DFT results

When WMnPt2 (P4/mmm) is calculated with r²SCAN, the number of electrons in occupied 5d states per W atom is 5.0, the DOS-weighted average of E − EF over occupied W 5d states is -3.29 eV, the number of electrons in occupied 3d states per Mn atom is 5.5, the DOS-weighted average of E − EF over occupied Mn 3d states is -3.39 eV, the number of electrons in occupied 5d states per Pt atom is 8.9 and the DOS-weighted average of E − EF over occupied Pt 5d states is -4.30 eV.
We ran HSE06+BSE on SnSrO3 (Imma, No. 74) (sheared by +0.75% between the [010] and [100] axes) and found that its BSE refractive index at 589 nm is 2.055.
We ran r2SCAN+rVV10 on Pb2O3 (Cmcm, No. 63) and found that its hole effective mass along a is 1.2 m_e, its hole effective mass along the c axis is 1.6 m_e and its m*h,b is 4.6 m_e.
When CdAu2O4 (I41/a) is calculated with r2SCAN+rVV10, the net spin moment is 0.00 μ_B/atom.
We ran r2SCAN+rVV10 on Bi2Zn2Ba2O (P63/mmc, No. 194) and found that its r.m.s. amplitude of thermal vibration of O along the c-axis at T = 298 K is 0.091 Å and its O RMS displacement ⊥ c at 298 K is 0.112 Å.
When a Zn5Ca(21-31) slab (P6/mmm, No. 191) is calculated with r²SCAN, the work function φ is 3.93 eV.
When AlAuCu2Se4 (I-42m, No. 121) is calculated with r²SCAN, the V/N is 22.2 Å³ per atom.
We ran r²SCAN on ErGa2 (P6/mmm) and found that its orbital-resolved DOS at EF for Er 5d (eV⁻¹ per Er atom) is 0.66, its orbital-resolved DOS at EF for Ga 4s (eV⁻¹ per Ga atom) is 0.012 and its orbital-resolved DOS at EF for Ga 4p (eV⁻¹ per Ga atom) is 0.16.
When TiHfGe (Ima2, No. 46) is calculated with PET-OMat-S (machine-learned potential), the V/N is 18.0 Å³ per atom.
When In2CCl2 (P-3m1, No. 164) is calculated with HSE06, the E_form is -0.15 eV atom⁻¹.
We ran r²SCAN on Zn2Au3Mg (P4/mmm, No. 123) and found that its ωp is 8.34 eV, its Fermi-surface rms average of vF is 13.7 ×10⁵ m/s, its ρ0λ product is 9.91 ×10⁻¹⁶ Ω m², its ωp,min is 7.29 eV, its largest principal value of ωp is 8.83 eV and its resistivity–mean free path product along the best axis is 8.97 ×10⁻¹⁶ Ω m².
We ran PBEsol on Al6GaAs5P2 (R3m, No. 160) and found that its vt (polycrystal) is 3.416 km s⁻¹ and its Debye characteristic temperature from elastic data is 403.2 K.